| Compound | Symmetry | Case | Theory | Remark | Result |
|---|---|---|---|---|---|
| Zn2GeTe4 | I-42m | electrons | r²SCAN+SOC | The undoped crystal's own electrons and holes change the coefficient by 10 μV/K or more up to 10¹⁸ per cm³ at 600 K and up to 10¹⁹ at 900 K, and the second set's often at heavier doping and lower temperature too. Those values hang on the gap, and on giving electrons and holes the same relaxation time. r2SCAN usually makes a gap too narrow. HSE06 gives these bands a gap of 0.88 eV | highest power factor over relaxation time (with a coefficient of at least 100 microvolt per K, 300 K) 2.9 ×10¹⁰ W/(m K² s); highest power factor over relaxation time (with a coefficient of at least 100 microvolt per K, 600 K) 16 ×10¹⁰ W/(m K² s) |
| BaSb | P-62m, hexagonal | n-type carriers | HSE06+SOC | - | highest power factor over relaxation time (300 K) 18 ×10¹⁰ W/(m K² s); highest power factor over relaxation time (600 K) 46 ×10¹⁰ W/(m K² s); highest power factor over relaxation time (900 K) 77 ×10¹⁰ W/(m K² s) |
| SiTe2 | P21/c | holes | r²SCAN+SOC | The undoped crystal's own electrons and holes change the coefficient by 10 μV/K or more up to 10¹⁸ per cm³ at 900 K, and the second set's often at heavier doping and lower temperature too. Those values hang on the gap, and on giving electrons and holes the same relaxation time. r2SCAN usually makes a gap too narrow. HSE06 gives these bands a gap of 1.17 eV | highest power factor over relaxation time (with a coefficient of at least 100 microvolt per K, 300 K) 3.3 ×10¹⁰ W/(m K² s) |
| Bi4V2O11 | P-1, triclinic | n-type carriers | HSE06+SOC | - | highest power factor over relaxation time (300 K) 11 ×10¹⁰ W/(m K² s); highest power factor over relaxation time (600 K) 21 ×10¹⁰ W/(m K² s); highest power factor over relaxation time (900 K) 24 ×10¹⁰ W/(m K² s) |
| Pb2Ti3O8 | C2/m, monoclinic | p-type transport | HSE06+SOC | - | highest power factor over relaxation time (300 K) 4.3 ×10¹⁰ W/(m K² s); highest power factor over relaxation time (600 K) 12 ×10¹⁰ W/(m K² s); highest power factor over relaxation time (900 K) 20 ×10¹⁰ W/(m K² s) |
| KCa4(BO3)3 | Ama2, orthorhombic | p-type transport | HSE06+SOC | The holes are so heavy that they may hop rather than move in bands, which the calculation assumes | highest power factor over relaxation time (300 K) 6.2 ×10¹⁰ W/(m K² s); highest power factor over relaxation time (600 K) 6.0 ×10¹⁰ W/(m K² s); highest power factor over relaxation time (900 K) 5.0 ×10¹⁰ W/(m K² s) |
| NaCl-type stannous sulfide | - | n-type carriers | HSE06+SOC | - | highest power factor over relaxation time (with a coefficient of at least 100 microvolt per K, 900 K) 57 ×10¹⁰ W/(m K² s) |
| Na2Cu4S3 | C2/m, monoclinic | n-type carriers | r²SCAN+SOC | The undoped crystal's own electrons and holes change the coefficient by 10 μV/K or more up to 10¹⁸ per cm³ at 300 K, up to 10²⁰ at 600 K and up to 10²⁰ at 900 K, and the second set's often at heavier doping and lower temperature too. Those values, of which some even have their sign reversed, hang on the gap, and on giving electrons and holes the same relaxation time. r2SCAN usually makes a gap too narrow. HSE06 gives these bands a gap of 0.78 eV | highest power factor over relaxation time (with a coefficient of at least 100 microvolt per K, 300 K) 2.8 ×10¹⁰ W/(m K² s) |
| AgInSeS | I2_12_12_1, orthorhombic | n-type carriers | HSE06+SOC | - | highest power factor over relaxation time (300 K) 1.4 ×10¹⁰ W/(m K² s); highest power factor over relaxation time (600 K) 3.9 ×10¹⁰ W/(m K² s); highest power factor over relaxation time (900 K) 7.0 ×10¹⁰ W/(m K² s) |
| NbOF3 | Cmcm | electrons | HSE06+SOC | - | highest power factor over relaxation time (300 K) 14 ×10¹⁰ W/(m K² s); highest power factor over relaxation time (600 K) 29 ×10¹⁰ W/(m K² s); highest power factor over relaxation time (900 K) 42 ×10¹⁰ W/(m K² s) |
| LiH3As2O7 | C2/m, monoclinic | n-type carriers | r²SCAN+SOC | - | highest power factor over relaxation time (300 K) 3.0 ×10¹⁰ W/(m K² s); highest power factor over relaxation time (600 K) 8.2 ×10¹⁰ W/(m K² s); highest power factor over relaxation time (900 K) 14 ×10¹⁰ W/(m K² s) |
| zinc diphosphide | Pna2_1, orthorhombic | p-type transport | r²SCAN+SOC | - | highest power factor over relaxation time (300 K) 27 ×10¹⁰ W/(m K² s); highest power factor over relaxation time (600 K) 72 ×10¹⁰ W/(m K² s); highest power factor over relaxation time (900 K) 98 ×10¹⁰ W/(m K² s) |
| Ag2MgSiS4 | I-42m | holes | r²SCAN+SOC | - | highest power factor over relaxation time (300 K) 13 ×10¹⁰ W/(m K² s); highest power factor over relaxation time (600 K) 32 ×10¹⁰ W/(m K² s); highest power factor over relaxation time (900 K) 41 ×10¹⁰ W/(m K² s) |
| rocksalt indium mononitride | - | p-type transport | r²SCAN+SOC | The undoped crystal's own electrons and holes change the coefficient by 10 μV/K or more up to 10¹⁹ per cm³ at 600 K and up to 10²⁰ at 900 K, and the second set's often at heavier doping and lower temperature too. Those values, of which some even have their sign reversed, hang on the gap, and on giving electrons and holes the same relaxation time. r2SCAN usually makes a gap too narrow. HSE06 gives these bands a gap of 0.96 eV | highest power factor over relaxation time (300 K) 160 ×10¹⁰ W/(m K² s); highest power factor over relaxation time (600 K) 260 ×10¹⁰ W/(m K² s); highest power factor over relaxation time (900 K) 330 ×10¹⁰ W/(m K² s) |
| CaBiSbO6 | P-31c, trigonal | p-type transport | r²SCAN+SOC | The holes are so heavy that they may hop rather than move in bands, which the calculation assumes | highest power factor over relaxation time (300 K) 13 ×10¹⁰ W/(m K² s); highest power factor over relaxation time (600 K) 18 ×10¹⁰ W/(m K² s) |
| Ag2AlBO4 | I-4, tetragonal | p-type transport | r²SCAN+SOC | The undoped crystal's own electrons and holes change the coefficient by 10 μV/K or more up to 10¹⁸ per cm³ at 900 K, and the second set's often at heavier doping and lower temperature too. Those values hang on the gap, and on giving electrons and holes the same relaxation time. r2SCAN usually makes a gap too narrow. HSE06 gives these bands a gap of 2.44 eV; The holes are so heavy that they may hop rather than move in bands, which the calculation assumes | highest power factor over relaxation time (300 K) 24 ×10¹⁰ W/(m K² s); highest power factor over relaxation time (600 K) 24 ×10¹⁰ W/(m K² s); highest power factor over relaxation time (900 K) 23 ×10¹⁰ W/(m K² s) |
| ordered Ga0.75Al0.25N | Pm, monoclinic | n-type carriers | r²SCAN+SOC | - | highest power factor over relaxation time (300 K) 1.9 ×10¹⁰ W/(m K² s); highest power factor over relaxation time (600 K) 5.3 ×10¹⁰ W/(m K² s); highest power factor over relaxation time (900 K) 9.5 ×10¹⁰ W/(m K² s) |
| Sr6GaN5 | P6_3/mcm, hexagonal | p-type transport | HSE06+SOC | - | highest power factor over relaxation time (300 K) 4.8 ×10¹⁰ W/(m K² s); highest power factor over relaxation time (600 K) 7.9 ×10¹⁰ W/(m K² s) |
| SiSeS | C2/m, monoclinic | n-type carriers | r²SCAN+SOC | - | highest power factor over relaxation time (300 K) 6.7 ×10¹⁰ W/(m K² s); highest power factor over relaxation time (600 K) 17 ×10¹⁰ W/(m K² s); highest power factor over relaxation time (900 K) 32 ×10¹⁰ W/(m K² s) |
| AlSiP | P3m1, trigonal | p-type transport | r²SCAN+SOC | - | highest power factor over relaxation time (300 K) 11 ×10¹⁰ W/(m K² s); highest power factor over relaxation time (600 K) 29 ×10¹⁰ W/(m K² s); highest power factor over relaxation time (900 K) 53 ×10¹⁰ W/(m K² s) |
| Sr2H3I | P-3m1, trigonal | n-type carriers | r²SCAN+SOC | - | highest power factor over relaxation time (300 K) 38 ×10¹⁰ W/(m K² s); highest power factor over relaxation time (600 K) 96 ×10¹⁰ W/(m K² s); highest power factor over relaxation time (900 K) 140 ×10¹⁰ W/(m K² s) |
| Cd2Ge2AsP3 | C2, monoclinic | p-type transport | r²SCAN+SOC | The undoped crystal's own electrons and holes change the coefficient by 10 μV/K or more up to 10¹⁸ per cm³ at 900 K, and the second set's often at heavier doping and lower temperature too. Those values hang on the gap, and on giving electrons and holes the same relaxation time. r2SCAN usually makes a gap too narrow. HSE06 gives these bands a gap of 1.34 eV | highest power factor over relaxation time (with a coefficient of at least 100 microvolt per K, 300 K) 7.4 ×10¹⁰ W/(m K² s); highest power factor over relaxation time (with a coefficient of at least 100 microvolt per K, 600 K) 34 ×10¹⁰ W/(m K² s) |
| Cu2BeSiS4 | I-42m, tetragonal | n-type carriers | r²SCAN+SOC | - | highest power factor over relaxation time (with a coefficient of at least 100 microvolt per K, 300 K) 14 ×10¹⁰ W/(m K² s) |
| B1 sodium iodide | - | p-type transport | r²SCAN+SOC | - | highest power factor over relaxation time (300 K) 10 ×10¹⁰ W/(m K² s); highest power factor over relaxation time (600 K) 30 ×10¹⁰ W/(m K² s); highest power factor over relaxation time (900 K) 50 ×10¹⁰ W/(m K² s) |